r2SCAN with HSE06 band edges predicts that the V_Cd defect in Cd₂GeSiP₄ in I-4 (on the 2c site with fractional coordinates (0, 0.5, 0.25)) (remark: further charges may be stable) has a luminescence band width at room temperature for capture of an electron by the defect with charge +2 of 0.31 eV.
r2SCAN+rVV10 gives K₂TiAt₆ in Fm-3m an energy separation between the two highest valence bands of 0.00 eV.
PBEsol predicts that Hg₄SSe₂Te in P-4m2 (remark: without LO-TO splitting) has a highest optical phonon frequency at Γ of 222 1/cm.
r2SCAN+rVV10 predicts that Nb3W6Mo2 in C2/m has a DOS within ~0.4 eV of EF of 0.429 states/eV per atom.
r2SCAN+rVV10 predicts that Dy₆FeSb₂ in P-62m has an EFG tensor eigenvalue Vzz for Fe of -1.09 ×10²¹ V/m², an asymmetry parameter of the electric field gradient at Fe of 0.00, an EFG tensor eigenvalue Vzz for Sb of -2.18 ×10²¹ V/m², an asymmetry parameter of the electric field gradient at Sb of 0.00, a Sb quadrupolar coupling constant CQ (absolute value) of 28.6 MHz and a highest pure quadrupole resonance frequency of antimony of 8.57 MHz.
PBEsol with spin–orbit coupling gives LaPt in Cmcm a Drude plasma frequency of 5.0 eV, a Fermi-surface rms of the electron group velocity of 0.58 ×10⁶ m/s, a total DOS at the Fermi level (both spins) of 0.68 per eV per atom, an electron-phonon coupling strength of 0.41, an electron-phonon coupling parameter for transport of 0.39 and an energy below which phonons contribute 50% of the transport coupling constant λtr of 9.3 meV.
r2SCAN with HSE06 band edges gives Ni on V's site in Ca2V2O7 in C2/m a (+1/0) thermodynamic transition level above the valence band edge of 1.29 eV, a (+1/0) thermodynamic transition level below the conduction band edge of 3.49 eV, a (0/−1) thermodynamic transition level above the valence band edge of 2.07 eV and a (0/−1) thermodynamic transition level below the conduction band edge of 2.71 eV.
HSE12s gives Nd₂PtPdP₂ in P-6m2 (same cell size and shape as La₂PtPdP₂) a theoretical electronic band gap of 0.00 eV.
r2SCAN gives CeFe₄Al₈ in I4/mmm an average QTAIM atomic volume of Ce of 19.6 Å^3, an average QTAIM atomic volume of Fe of 19.0 Å^3 and an average QTAIM atomic volume of Al of 12.2 Å^3.
HSE06 with spin–orbit coupling predicts that conduction electrons in Mg₂HfTiN₄ in P2/m has a largest ratio of power factor to scattering time at room temperature with a thermopower of at least 100 μV/K in magnitude of 9.6 ×10¹⁰ W/(m K² s).
r2SCAN predicts that the (100) face of Mn₄Al₁₃Si₄ in F-43m (terminated by Al over 5 Al, Al, 2 Si, 2 Mn and Al and, on the other side, terminated by 2 Si over 2 Mn) has an averaged surface energy E_surf of 1.40 J m-2 and a directionally averaged mean tensile surface stress f of 1.6 N/m.
HSE06 predicts that KNpO₂(CO₃) in P6₃/mmc has a theoretical electronic band gap of 4.02 eV.
r2SCAN predicts that CoBi₂O₆ in P-31m (+2.4% [0001] uniaxial strain) (remark: doubtful: two programs disagree under PBEsol) has a net spin moment of 0.34 Bohr magnetons per atom.
r2SCAN with spin–orbit coupling predicts that Li₂NbVS₄ in P-6m2 has a V orbital moment for magnetization along the c axis of -0.015 Bohr magnetons and a V orbital magnetic moment (spin quantization axis along [120]) of -0.014 Bohr magnetons.
HSE06 gives AlSb₂₄As₇S₄₈ in Cm a theoretical electronic band gap of 1.99 eV.
an optimally tuned hybrid (PBE-based, with a spin-orbit correction) predicts that Ba₃TeO₆ in I4/m has a theoretical difference between the minimum direct gap and the fundamental gap with the optimally tuned hybrid functional of 0.04 eV.
HSE06 predicts that Li₂PaSe₃ in Immm has a theoretical electronic band gap of 1.99 eV.
r2SCAN+rVV10 gives KPt₂S₃ in R-3m a heat of formation of -0.79 eV per atom.
r2SCAN gives CsAuHgTeSe in Aem2 (1/1 superlattice) an effective mass of electrons of 0.49 m₀.
r2SCAN with HSE06 band edges predicts that the La_Ga defect in rhombohedral perovskite LaGaO₃ has a (+1/0) thermodynamic transition level above the valence band edge of 1.02 eV, a (+1/0) thermodynamic transition level below the conduction band edge of 4.45 eV, a (0/−1) thermodynamic transition level above the valence band edge of 5.29 eV and a (0/−1) thermodynamic transition level below the conduction band edge of 0.18 eV.
r2SCAN+rVV10 shifted to the HSE06 gap predicts that C₃₀H₂₄N₄ in P-1 has a theoretical energy difference ΔE (absorption onset minus band gap) of 0.01 eV, a direct contribution to the absorption coefficient at 589 nm of 0.13 per μm and an ideal solar conversion efficiency of a 0.5 micron thick PV cell without phonon-assisted absorption of 11.6 %.
r2SCAN+U predicts that Tm₂Cu(SO₄)₂(TeO₃)₂ in P-1 has a heat of formation of -2.10 eV per atom.
PBEsol, for the best-conducting or the mean polarisation gives AlB₂ in P6/mmm (wavelength: 250, thickness: 10) a lowest plasmon energy ħω_p (highest-conductivity or averaged polarization) of 2.91 eV and a photon energy at which the interband ε2 reaches 1 for the best-conducting or the mean polarization of 3.50 eV.
r2SCAN predicts that the interchange of one Be atom and one Te atom in B3 BeTe (charge: 0) has an E_f (close antisite pair) of 9.86 eV.